First-principles data

Formula  Symmetry  Theory  Remark  Result
strontium cobalt vanadate  No. 110  r2SCAN+U and HSE06  signs depend on the cell's orientation  piezoelectric stress coefficient (e15) -0.32 C/m²; piezoelectric stress coefficient (e31) -0.27 C/m²; piezoelectric stress coefficient (e33) -0.61 C/m²
calcium amidoborane  No. 5  r2SCAN+rVV10 and r2SCAN  signs depend on the cell's orientation  piezoelectric stress coefficient (e34) 0.08 C/m²; piezoelectric stress coefficient (e36) 0.13 C/m²
CuZn2WO6  P1  r2SCAN and HSE06  signs depend on the cell's orientation  piezoelectric stress coefficient (e31) -0.13 C/m²; piezoelectric stress coefficient (e32) 0.47 C/m²; piezoelectric stress coefficient (e33) -0.03 C/m²; piezoelectric stress coefficient (e34) -0.51 C/m²; piezoelectric stress coefficient (e35) 0.02 C/m²; piezoelectric stress coefficient (e36) -0.55 C/m²
wurtz-stannite Cu2MnSiS4  -  r2SCAN and PBEsol+U  signs depend on the cell's orientation  piezoelectric stress coefficient (e15) -0.05 C/m²; piezoelectric stress coefficient (e24) -0.09 C/m²; piezoelectric stress coefficient (e31) -0.18 C/m²; piezoelectric stress coefficient (e32) -0.14 C/m²; piezoelectric stress coefficient (e33) 0.31 C/m²
Sr2ScGaSe5  Cmc21  r2SCAN+rVV10 and r2SCAN  signs depend on the cell's orientation  piezoelectric stress coefficient (e15) 0.13 C/m²; piezoelectric stress coefficient (e24) -0.03 C/m²; piezoelectric stress coefficient (e31) 0.11 C/m²; piezoelectric stress coefficient (e32) 0.29 C/m²; piezoelectric stress coefficient (e33) 0.00 C/m²
SrGe3Se4  Pm  r2SCAN+rVV10 and r2SCAN  signs depend on the cell's orientation  piezoelectric stress coefficient (e11) -0.15 C/m²; piezoelectric stress coefficient (e12) -0.14 C/m²; piezoelectric stress coefficient (e13) -0.53 C/m²; piezoelectric stress coefficient (e15) 0.05 C/m²; piezoelectric stress coefficient (e24) 0.01 C/m²; piezoelectric stress coefficient (e26) -0.14 C/m²
Cd3ZnTe4  No. 121  r2SCAN+rVV10 and r2SCAN  signs depend on the cell's orientation  piezoelectric stress coefficient (e14) -0.07 C/m²; piezoelectric stress coefficient (e36) -0.06 C/m²
Ti3Pt4Sb4  No. 121  DFT (r2SCAN)  signs depend on the cell's orientation  piezoelectric stress coefficient (e14) -0.30 C/m²; piezoelectric stress coefficient (e36) -0.29 C/m²
CaLaMnCrO6  Pc  r2SCAN+U and HSE06  signs depend on the cell's orientation  piezoelectric stress coefficient (e31) -0.02 C/m²; piezoelectric stress coefficient (e32) 0.04 C/m²; piezoelectric stress coefficient (e33) 0.04 C/m²; piezoelectric stress coefficient (e35) -0.06 C/m²
InGa3O6  Cm  DFT (r2SCAN)  signs depend on the cell's orientation  piezoelectric stress coefficient (e31) 0.34 C/m²; piezoelectric stress coefficient (e32) 1.00 C/m²; piezoelectric stress coefficient (e33) 0.68 C/m²; piezoelectric stress coefficient (e35) -0.36 C/m²
Lu2MoO6  No. 121  DFT (r2SCAN)  signs depend on the cell's orientation  piezoelectric stress coefficient (e14) -0.31 C/m²; piezoelectric stress coefficient (e36) -0.15 C/m²
bastnäsite (cerium(III) carbonate fluoride)  -  r2SCAN+U and HSE06  signs depend on the cell's orientation  piezoelectric stress coefficient (e11) -0.63 C/m²
YAgSe2  No. 19  DFT (r2SCAN)  signs depend on the cell's orientation  piezoelectric stress coefficient (e14) 0.04 C/m²; piezoelectric stress coefficient (e25) -0.04 C/m²; piezoelectric stress coefficient (e36) -0.12 C/m²
ZrTiMoO6  No. 7  r2SCAN+U and HSE06  signs depend on the cell's orientation  piezoelectric stress coefficient (e11) -0.63 C/m²; piezoelectric stress coefficient (e12) -0.67 C/m²; piezoelectric stress coefficient (e13) -0.62 C/m²; piezoelectric stress coefficient (e15) -0.03 C/m²; piezoelectric stress coefficient (e24) 0.02 C/m²; piezoelectric stress coefficient (e26) -1.06 C/m²
CdZnS2  No. 31  DFT (r2SCAN)  signs depend on the cell's orientation  piezoelectric stress coefficient (e15) 0.14 C/m²; piezoelectric stress coefficient (e24) 0.16 C/m²; piezoelectric stress coefficient (e31) 0.18 C/m²; piezoelectric stress coefficient (e32) 0.21 C/m²; piezoelectric stress coefficient (e33) -0.41 C/m²
YBiCu2O2Se2  No. 99  DFT (r2SCAN)  signs depend on the cell's orientation  piezoelectric stress coefficient (e15) -0.81 C/m²; piezoelectric stress coefficient (e31) 0.23 C/m²; piezoelectric stress coefficient (e33) -0.14 C/m²